First-principles data

Task: estimate the SevenNet-l3i5 (machine-learned potential) result for the calcium vanadium oxide Ca2VO4 [I4/mmm, #139].
Answer: cell volume (14 atoms) 175.1 Å³